Simulation summary

monoclinic Li2AlO4B [P21/c]; r2SCAN; mass-specific isochoric heat capacity at 298 K: 1.07 J/(g K)
Cs2LiVF6 [C2/m]; r²SCAN+SOC; orbital moment μL of V for b-axis magnetisation: -0.037 μB
orthorhombic Ag4Sc3Si4 [Immm]; r2SCAN; enthalpy of formation: -0.32 eV per atom
titanium dioxide-B, silicon substitutional on titanium, Wyckoff 4i, x = 0.19, y = 0, z = 0.78, growth conditions giving the defect its lowest formation energy; r²SCAN with HSE06 band edges; formation energy E_f of the defect with charge +3 for a Fermi level at the top of the valence band: -1.92 eV
tetragonal Pd6YSb [P4/mmm]; r2SCAN; elastic constant C11: 234 GPa; elastic constant C12: 93.3 GPa; elastic constant C13: 121 GPa; elastic constant C33: 205 GPa; elastic constant C44: 61.3 GPa; elastic constant C66: 13.4 GPa
orthorhombic lanthanum tritelluride [Cmcm]; r²SCAN+rVV10; calculated bandgap in the monolayer limit: 0.00 eV
trigonal Pd3NiCo2 [P3m1], using the Co2NiCu3 cell parameters; MGGAC; calculated band-gap energy: 0.00 eV
triclinic C16H10N2OS [P-1]; r²SCAN+rVV10; hole mass mh at 6° off the b-axis: 6.9 m₀; effective hole mass along a direction tilted 7° from the normal to the a–b plane: 21 m₀; hole effective mass at 5 degrees from the direction perpendicular to the bc plane: 34 m₀
tetragonal PtPdFe4B4 [P4/m]; r2SCAN; net magnetic moment μ: 1.05 μB per atom
Nb12P7 [P-6]; r2SCAN; bare conduction-electron plasma energy Ep: 1.49 eV; lowest principal unscreened plasma frequency: 1.30 eV; lowest volume plasmon energy Ep: 21.17 eV; LSPR quality factor −ε′/ε″ (λ = 633 nm): 0.03; percentage of solar radiation absorbed by an opaque slab: 39 %; daylight transmittance of a 10 nm film: 17 %
trigonal Mg5CaAs4 [P-3m1], (10-10) biaxial strain, ε = -1.5%; r2SCAN; frequency of the lowest Γ-point optical mode (negative values denote imaginary frequencies): 65.66 cm⁻¹
orthorhombic PtCoY2 [Pmc21]; r2SCAN; free-carrier plasma frequency: 1.60 eV; r.m.s. Fermi speed: 1.88 ×10⁵ m/s; ρλ: 39.9 ×10⁻¹⁶ Ω m²; minimum plasma frequency: 1.16 eV; largest intraband plasma frequency: 2.13 eV; best-axis ρλ: 22.9 ×10⁻¹⁶ Ω m²
NaSrInCl6 [P-31c]; r²SCAN+rVV10; energy above the hull (EAH): 37 meV atom⁻¹; E_coh: 3.58 eV per atom; ρ_calc: 2.97 g/cm³
trigonal SnMg2S3 [P-3m1]; LDA; atomic volume: 19.1 Å3/atom
orthorhombic Pd5RuSc6 [Cmmm]; r2SCAN (remark: metallic, and in good metals electrons carry most of the heat); Pugh's ratio B/G: 3.28; longitudinal wave velocity: 5.00 km/s; transverse acoustic velocity: 2.33 km/s; Debye velocity: 2.62 km/s; T_Debye: 300 K; κ_min: 0.80 W m-1 K-1
orthorhombic AlSr3 [Pnma]; r2SCAN; saturation magnetisation μ_0M_s: 0.065 T; Fermi-level spin polarization: 84 %
SrInGe [P63/mmc]; r2SCAN; G: 27.4 GPa; Young's modulus of elasticity: 67.6 GPa; Poisson's ratio (μ): 0.23; ρ_calc: 5.40 g/cm³; hydrostatic bulk modulus: 39.1 GPa; AU: 0.91
monoclinic Tl2Na2P2S6 [C2/m]; r²SCAN+rVV10; energy above the hull (EAH): 15 meV atom⁻¹; E_coh: 3.45 eV per atom; ρ_calc: 3.90 g/cm³; formation energy E_f calculated with spin–orbit coupling (SOC): -0.712 eV per atom
orthorhombic CuCoMnGe2 [Pmma]; r2SCAN; net magnetic moment μ: 0.00 μB per atom
orthorhombic Cu2Rb2SeS [Amm2]; r²SCAN+rVV10; energy above the hull (EAH): 2 meV atom⁻¹; E_coh: 3.44 eV per atom; ρ_calc: 3.71 g/cm³
tetragonal CuNi4Y2Sb3 [P-4m2]; r2SCAN; average QTAIM atomic volume of Y: 15.9 Å³; average QTAIM atomic volume of Ni: 15.2 Å³; average QTAIM atomic volume of Cu: 15.1 Å³; average QTAIM atomic volume of Sb: 23.6 Å³
PdSe2 [Pa-3], Ta substituting for Pd, 1 in 8; PET-OMat-S (machine-learned potential); substitution energy: -0.26 eV
monoclinic ordered Al0.5Ga1.5Se3 [Cm]; r2SCAN; atomic volume: 28.0 Å3/atom
hexagonal CsAl3Se8O21 [P-62c]; r2SCAN; ∂Eg/∂p: 59.2 meV/GPa; calculated derivative of the band gap with respect to ln V: -2.22 eV; calculated V(∂Eg^dir/∂V): -2.30 eV; hydrostatic bulk modulus: 37.4 GPa
ilmenite magnesium titanate, fluorine substitutional on oxygen, under the most favorable growth conditions for the defect; r²SCAN with HSE06 band edges (remark: further charges may be stable); formation energy E_f of the defect with charge +1 for a Fermi level at the top of the valence band: -3.70 eV; formation energy E_f of the defect with charge 0 for a Fermi level at the top of the valence band: 0.33 eV
tetragonal Zn5Cu2Pt [I4/mmm]; r2SCAN; density of electronic states at εF: 0.25 per eV per atom
orthorhombic AlAuCa2 [Amm2]; r2SCAN; atomic volume: 26.8 Å3/atom
orthorhombic AuY2Ge3 [Fmmm]; r2SCAN; product of resistivity and electron mean free path along the least favourable axis: 35.9 ×10⁻¹⁶ Ω m²
TiRuO4 [Cmmm], (100) surface, ending in O over TiRuO2; r2SCAN; perpendicular relaxation of the outermost oxygen atoms away from the slab's central plane: 0.04 Å
cubic Zn2RhNb [F-43m]; r2SCAN; Im ε_inter at ħω = 3 eV: 19; Im ε_inter at ħω = 5 eV: 12
CdTe(001) contacted by Be; r²SCAN with HSE06 band edges (remark: this method failed a lab check: a barrier's change between two contacts on one III–V crystal; this method failed a lab check: a barrier's change between two nitrides or other such compounds on Si or Ge); electron Schottky barrier: 0.473 eV; hole Schottky barrier: 0.770 eV
hexagonal Bi3Y2La3 [P63/mcm]; r²SCAN+rVV10; ρ_calc: 7.91 g/cm³; E_coh: 4.57 eV per atom; N(EF): 0.69 per eV per atom